Task: estimate the DFT-r2SCAN result for crystalline Sc on top of amorphous HfSiO4 (remark: a learned potential made the glass; this method failed its lab check).
Answer: effective work function of the metal on the dielectric 3.500 eV

Task: estimate the DFT-r2SCAN result for LuPd on top of amorphous Al2O3 (remark: a learned potential made the glass; this method failed a lab check: effective work function on HfO₂).
Answer: effective work function of the metal on the dielectric 3.60 eV

Task: estimate the DFT-r2SCAN result for Ir3Nb on top of amorphous ZrO2 (remark: a learned potential made the glass; this method failed a lab check: effective work function on HfO₂).
Answer: effective work function of the metal on the dielectric 4.507 eV

Task: estimate the DFT-r2SCAN result for Ti3Tl on amorphous ZrO2 (remark: a learned potential made the glass; this method failed a lab check: effective work function on HfO₂).
Answer: effective work function of the metal on the dielectric 3.774 eV

Q: What does DFT-r2SCAN give for NbZr on top of amorphous Al2O3 (remark: a learned potential made the glass; this method failed a lab check: effective work function on HfO₂)?
A: The effective work function of the metal on the dielectric is 3.79 eV.

Q: What does DFT-r2SCAN give for crystalline HfWN2 on top of amorphous ZrO2, interfacial oxygen 7 nm⁻² (remark: a learned potential made the glass; this method failed its lab check)?
A: The effective work function of the metal on the dielectric is 4.415 eV.

Task: estimate the DFT-r2SCAN result for Sn3Cr on top of amorphous Al2O3 (remark: a learned potential made the glass; this method failed a lab check: effective work function on HfO₂).
Answer: effective work function of the metal on the dielectric 4.234 eV

Q: What does DFT-r2SCAN give for NbSr on amorphous ZrO2 (remark: a learned potential made the glass; this method failed a lab check: effective work function on HfO₂)?
A: The effective work function of the metal on the dielectric is 3.51 eV.

Q: What does DFT-r2SCAN give for Ba3Al on top of amorphous HfO2 (remark: a learned potential made the glass; this method failed a lab check: effective work function on HfO₂)?
A: The effective work function of the metal on the dielectric is 3.199 eV.

Task: estimate the DFT-r2SCAN result for Ru3La on top of amorphous HfO2 (remark: a learned potential made the glass; this method failed a lab check: effective work function on HfO₂).
Answer: effective work function of the metal on the dielectric 3.50 eV

Q: What does DFT-r2SCAN give for Cr3Mo on top of amorphous SiO2 (remark: a learned potential made the glass)?
A: The effective work function of the metal on the dielectric is 3.908 eV and the work function of the separated electrode is 3.966 eV.

Q: What does DFT-r2SCAN give for Hf3Tl on amorphous ZrO2 (remark: a learned potential made the glass; this method failed a lab check: effective work function on HfO₂)?
A: The effective work function of the metal on the dielectric is 3.74 eV.

Q: What does DFT-r2SCAN give for Ir3Mg on top of amorphous HfO2 (remark: a learned potential made the glass; this method failed a lab check: effective work function on HfO₂)?
A: The effective work function of the metal on the dielectric is 4.104 eV.

Task: estimate the DFT-r2SCAN result for AlHf on top of amorphous Al2O3 (remark: a learned potential made the glass; this method failed a lab check: effective work function on HfO₂).
Answer: effective work function of the metal on the dielectric 3.749 eV

Q: What does DFT-r2SCAN give for crystalline W3ZrC4 on amorphous ZrO2 with 4.5 O/nm² between them (remark: a learned potential made the glass; this method failed its lab check)?
A: The effective work function of the metal on the dielectric is 3.976 eV.

Task: estimate the DFT-r2SCAN result for largely disordered LuRh on amorphous HfO2 with 4.5 O/nm² between them (remark: a learned potential made the glass; this method failed its lab check).
Answer: effective work function of the metal on the dielectric 3.795 eV